{"formula": "tetragonal ordered ZnGe₀.₅Si₀.₅P₂", "sg": "I4̄", "xc": "HSE", "lattice thermal conductivity along a at 300 K by the Boltzmann equation in HSE06 [W/(m K)]": 30.05, "lattice thermal conductivity along b at 300 K by the Boltzmann equation in HSE06 [W/(m K)]": 30.05, "lattice thermal conductivity along c at 300 K by the Boltzmann equation in HSE06 [W/(m K)]": 30.08, "free path beyond which half of the heat is carried at 300 K by the Boltzmann equation in HSE06 [nm]": 627.4, "mean lattice thermal conductivity with one isotope of each element at 300 K by the Boltzmann equation in HSE06 [W/(m K)]": 31.25, "share of the heat-carrying phonons' scattering that is by four-phonon collisions at 300 K by the Boltzmann equation in HSE06 [%]": 6.7}
{"formula": "monoclinic Al₄SiO₈", "sg": "C2/m", "xc": "HSE", "lattice thermal conductivity along a at 300 K by the Boltzmann equation in HSE06 [W/(m K)]": 17.26, "lattice thermal conductivity along b at 300 K by the Boltzmann equation in HSE06 [W/(m K)]": 42.74, "lattice thermal conductivity along c at 300 K by the Boltzmann equation in HSE06 [W/(m K)]": 22.51, "free path beyond which half of the heat is carried at 300 K by the Boltzmann equation in HSE06 [nm]": 49.6, "mean lattice thermal conductivity with one isotope of each element at 300 K by the Boltzmann equation in HSE06 [W/(m K)]": 28.32, "share of the heat-carrying phonons' scattering that is by four-phonon collisions at 300 K by the Boltzmann equation in HSE06 [%]": 3.3}
{"formula": "rhombohedral NiPdF₆", "sg": "R3̄", "xc": "HSE", "remark": "without scattering by spins", "lattice thermal conductivity along a at 300 K by the Boltzmann equation in HSE06 [W/(m K)]": 9.19, "lattice thermal conductivity along b at 300 K by the Boltzmann equation in HSE06 [W/(m K)]": 9.19, "lattice thermal conductivity along c at 300 K by the Boltzmann equation in HSE06 [W/(m K)]": 12.78, "mean lattice thermal conductivity with one isotope of each element at 300 K by the Boltzmann equation in HSE06 [W/(m K)]": 10.46, "lattice thermal conductivity in its best direction at 300 K by the Boltzmann equation in HSE06 [W/(m K)]": 12.78}
{"formula": "V8O", "sg": "P42/mnm", "xc": "HSE", "remark": "without scattering by electrons; metallic, and in good metals electrons carry most of the heat; the lattice part leaves out scattering by electrons, so may be too high", "lattice thermal conductivity along a at 300 K by the Boltzmann equation in HSE06 [W/(m K)]": 19.54, "lattice thermal conductivity along b at 300 K by the Boltzmann equation in HSE06 [W/(m K)]": 19.54, "lattice thermal conductivity along c at 300 K by the Boltzmann equation in HSE06 [W/(m K)]": 41.68, "mean lattice thermal conductivity with one isotope of each element at 300 K by the Boltzmann equation in HSE06 [W/(m K)]": 26.94, "lattice thermal conductivity in its best direction at 300 K by the Boltzmann equation in HSE06 [W/(m K)]": 41.68}